Within r2SCAN meta-GGA, Hf3Sb2O9 (space group C2) is found to have a total spin moment of 0.00 μB/formula unit.

Li2NiFeO4 (space group No. 4) was studied in r2SCAN meta-GGA, where its total spin moment equals 0.00 μB/formula unit.

Ga4O3 (space group No. 166) was studied in r2SCAN meta-GGA, where its magnetic moment equals 0.00 μB per formula unit.

Si3O5NH (space group Cm) was studied in r²SCAN+rVV10, where its total magnetic moment equals 0.00 μB per formula unit.

Pr2BiN (space group No. 129) was studied in r²SCAN+rVV10 (remark: 4f moments left out), where its magnetic moment equals 0.00 μB/formula unit.

TaMn4Al3 (space group No. 123) was studied in DFT (PBEsol) (remark: another spin order may be lower), where its magnetic moment per formula unit equals 5.56 μB.

Ba2NiGe2 (space group Cmmm) was studied in r2SCAN meta-GGA, where its magnetic moment equals 0.00 μB per formula unit.

HfOSe (space group R-3m) was studied in r²SCAN+rVV10, where its total magnetic moment equals 0.00 μB/formula unit.

Rb2AcBr5 (space group No. 62) was studied in HSEsol, where its net moment per formula unit equals 0.00 μB.

LiSr2CuAs2 (space group P-6m2) was studied in r²SCAN+rVV10, where its magnetic moment equals 0.00 μB per formula unit.

Y2ZrS5 (space group No. 62) was studied in r²SCAN+rVV10, where its net moment per formula unit equals 0.00 μB.

TlHf2S4 (space group No. 13) was studied in r2SCAN meta-GGA, where its magnetic moment equals 0.00 μB per formula unit.

Within HSE06 hybrid DFT, KAlAs4 (space group No. 62) is found to have a magnetic moment per formula unit of 0.00 μB.

Mn7Ru (space group Im-3m) was studied in r2SCAN meta-GGA (remark: another spin order may be lower), where its net magnetic moment equals 27.01 μB/formula unit.

SrCaIr2Fe2Ge4 (space group No. 21) was studied in MS-B86bl (remark: another spin order may be lower), where its total magnetic moment per formula unit equals 3.28 μB.

Within r2SCAN meta-GGA, Nb2CoB2H (space group No. 127) is found to have a total magnetic moment of 0.00 μB per formula unit.

Within r2SCAN meta-GGA, RhPtBi4 (space group No. 8) is found to have a magnetic moment of 0.00 μB per formula unit.

Cs2NaTaTe4 (space group No. 5) was studied in r²SCAN+rVV10, where its total magnetic moment equals 0.00 μB per formula unit.

Within N12, MnRu2Ga (space group No. 166) is found to have a total magnetic moment per formula unit of 0.00 μB.

Within r2SCAN meta-GGA, ZrNbTc2 (space group No. 225) is found to have a net moment of 0.00 μB/formula unit.

Within r2SCAN meta-GGA, MgFeAl2 (space group Cmcm) is found to have a total magnetic moment of 0.00 μB/formula unit.

CaNiF5 (space group No. 71) was studied in DFT (PBEsol) (remark: doubtful: it relaxed to a cell whose proportions differ from the given one's by over 8%), where its net moment per formula unit equals 0.00 μB.

NbFePtPd (space group No. 119) was studied in mBEEF (remark: another spin order may be lower), where its net moment per formula unit equals 1.91 μB.

Within r²SCAN+D4, GaBrCl (space group C2/m) is found to have a net moment per formula unit of 0.00 μB.

Fe(OH)Cl (space group No. 7) was studied in r²SCAN+rVV10, where its total spin moment equals 0.00 μB per formula unit.

Within r2SCAN meta-GGA, TaGeAs (space group No. 107) is found to have a total spin moment per formula unit of 0.00 μB.

Within r2SCAN meta-GGA, Y2O2S (space group No. 62) is found to have a magnetic moment of 0.00 μB per formula unit.

Within r²SCAN+rVV10, PtSbI (space group No. 11) is found to have a net moment per formula unit of 0.00 μB.

KScSnS3 (space group No. 11) was studied in r²SCAN+rVV10, where its magnetic moment per formula unit equals 0.00 μB.

Within r²SCAN+rVV10, ThZnGa (space group No. 71) is found to have a total magnetic moment per formula unit of 0.29 μB.

Sr4YBiSe4 (space group I4/m) was studied in r2SCAN meta-GGA, where its net magnetic moment equals 0.00 μB/formula unit.

MnGaAlTe4 (space group No. 2) was studied in r²SCAN+rVV10, where its total spin moment equals 0.00 μB/formula unit.